First-principles data

r²SCAN run on SnGaPd4Mn2 (space group R-3m) finished: spontaneous magnetization = 0.83 T, degree of spin polarisation at the Fermi energy = -1 %
r²SCAN run on Y2Pd8As (space group P4/mmm) finished: real part of the relative permittivity at 633 nm = 4.5, imaginary dielectric function ε2(633 nm) = 26